tetragonal LaIrPdSn2 (P4/nmm) by r²SCAN -> magnitude of CQ(Pd) 68.3 MHz, highest ν_NQR(Pd) 20.5 MHz
rhombohedral ZnSn4Sb5 (R3m) by r2SCAN+rVV10 -> closest Zn–Sb contact distance 2.58 Å, closest Sn–Sb contact distance 2.80 Å
cubic Pa2Co6C (Fm-3m) by r²SCAN -> calculated band gap in the presence of spin-orbit coupling 0.00 eV
orthorhombic Pt2Al (Pmma) by r²SCAN -> mean Bader effective charge QB of Pt -1.09 e, mean Bader effective charge QB of Al 2.18 e
TiSi2-type RuAl2, ε_[010] = +0.75%, uniaxial by GGA-PBEsol (remark: without LO-TO splitting) -> top zone-centre optical mode 471 1/cm
orthorhombic TaRhP(001) (Pnma), 14.3 Å thick film by vdW-DF2 (remark: doubtful: it includes the strain energy of another functional's geometry) -> E_surf 1.4 J/m2
orthorhombic Hf2PbGeO8 (Cmmm) by GGA-PBEsol -> bulk modulus B 199 GPa
monoclinic Hg2MnF6 (P2/c) by r2SCAN+U+rVV10 -> magnetization M 0.0 μB per atom
orthorhombic Ag4AuF5 (Immm) by r²SCAN -> K/μ 5.70, longitudinal sound velocity vL 3.25 km s⁻¹, shear-wave speed cs 1.22 km s⁻¹, Debye sound velocity vD 1.39 km s⁻¹, T_Debye 165 K, lower limit of lattice thermal conductivity 0.51 W/mK
monoclinic Rb2NaUS4 (P2/m) by r2SCAN+rVV10 shifted to the HSE06 gap -> calculated absorption onset energy minus bandgap 0.38 eV, energy at which direct absorption first reaches 10 per micrometre 3.35 eV, α_dir(589 nm) 0.00 per μm, theoretical maximum power conversion efficiency of a 0.5 μm thick solar cell from direct absorption 7.1 %
tetragonal LaMgZr2 (P4mm) by r²SCAN -> electric field gradient Vzz at La -19.5 ×10²¹ V/m², asymmetry parameter of the electric field gradient at La 0.00, magnitude of CQ(La) 97.3 MHz, highest ν_NQR(La) 20.8 MHz, electric field gradient Vzz at Mg -0.62 ×10²¹ V/m², asymmetry parameter of the electric field gradient at Mg 0.00
rhombohedral MgIn6Cl8 (R-3) by r2SCAN+rVV10 -> hole effective mass in the ab plane 1.4 m₀, mh* (∥ c) 3.3 m₀
rhombohedral Li3Pa3VSe8 (R-3m) by r²SCAN -> electric field gradient Vzz at Li 0.03 ×10²¹ V/m², electric field gradient Vzz at V -1.43 ×10²¹ V/m², asymmetry parameter of the electric field gradient at V 0.00, magnitude of CQ(V) 1.79 MHz, highest ν_NQR(V) 0.384 MHz
rhombohedral BiSb (R3m) by rev-vdW-DF2 -> cell volume per atom 34 A^3/atom
orthorhombic NdGdS3 (Cmcm) by r2SCAN shifted to the HSE06 gap -> long-wavelength index of refraction 2.55, ε∞ 6.52, n(589 nm) 2.77, optical birefringence (λ → ∞) 0.097, birefringence Δn at 589 nm 0.129, energy at which direct absorption first reaches 1 per micrometre 2.46 eV
monoclinic Ca3Al2P4 (C2/c), point defect H_i, growth conditions giving the lowest defect formation energy by r2SCAN with HSE06 band edges -> ΔEf(q = +1) with the Fermi energy at the VBM 0.57 eV, ΔEf(q = -1) with the Fermi energy at the VBM 2.86 eV